DFT results

1. TlLi2BiCl6 in R-3: SevenNet-0 (machine-learned potential) unit cell volume (hexagonal axes) 895.3 Å³, number of formula units Z 3
2. SrHN in Cmcm: MACE-MPA-0 (machine-learned potential) unit cell volume 183.5 Å³, number of formula units Z 4
3. CsKMgSe2 in P-4m2: PBEsol unit cell volume 167.3 Å³, number of atoms in the cell 5
4. Fe3Co4Ga in R-3m: r²SCAN unit cell volume (hexagonal axes, 24 atoms) 274.8 Å³
5. Au3NbSe3Te in R3m: PBEsol unit cell volume (hexagonal axes) 658.7 Å³, number of formula units Z 3
6. La3Co4In4 in C2/m: PBE unit cell volume (22 atoms) 479.6 Å³, volume per atom 21.80 Å³
7. CaFeCoSiGe in P4mm: vdW-DF2 unit cell volume (Z = 4) 338.7 Å³
8. Sn2Bi2Se5 in Cm: PET-OMat-S (machine-learned potential) unit cell volume (Z = 2) 549.5 Å³
9. bcc elemental barium: PBE unit cell volume 126.4 Å³, number of atoms in the cell 2, volume per atom 63.20 Å³
10. Pd5Ag2Te in I4mm: HISS unit cell volume 265.6 Å³, number of formula units Z 2, volume per atom 16.60 Å³
11. RuNiAl2 in P4/mmm: WC unit cell volume (Z = 1) 50.57 Å³
12. hcp metallic silver: SevenNet-0 (machine-learned potential) unit cell volume (2 atoms) 36.19 Å³
13. willemite-II trisilicon tetranitride in I-43d: PBE unit cell volume 273.3 Å³, number of atoms in the cell 28
14. MgBeSi in F-43m: r²SCAN unit cell volume (12 atoms) 179.5 Å³, volume per atom 14.96 Å³
15. stannite Cu2HgGeS4 in I-42m: PBEsol unit cell volume (Z = 2) 311.2 Å³
16. InAsS2 in P-6m2: PET-MAD-S 1.6 (machine-learned potential) unit cell volume (Z = 1) 89.68 Å³, volume per atom 22.42 Å³
17. CdAlAsTe in R3m: PBEsol unit cell volume (hexagonal axes, Z = 3) 334.7 Å³
18. HfZrCu3 in Cmcm: r²SCAN unit cell volume 318.0 Å³, number of atoms in the cell 20
19. TaB3 in C2/m: HSE03+SOC unit cell volume (Z = 4) 156.6 Å³, volume per atom 9.789 Å³
20. CoGaGe in P4/nmm: r²SCAN unit cell volume 85.14 Å³, number of atoms in the cell 6
21. CdMgSSe in P-4m2: PBEsol unit cell volume 202.2 Å³, number of formula units Z 2
22. Se2MoO9 in P-3m1: BLYP unit cell volume 176.7 Å³, number of atoms in the cell 12
23. ZnAl3GeN5 in P21: r²SCAN unit cell volume 431.2 Å³, number of formula units Z 4
24. SrNiPdSi in P-6m2: SOGGA unit cell volume 153.7 Å³, number of formula units Z 2